DFT results

MgBaTe$_2$ in Pnma, No. 62 by r2SCAN+rVV10 => highest phonon frequency 290 cm-1, highest longitudinal phonon frequency at gamma 290 cm-1, mean phonon frequency 109 cm-1, Debye temperature of the mean phonon frequency 210 K, widest phonon gap 40 cm-1, zero point energy 20.3 meV/atom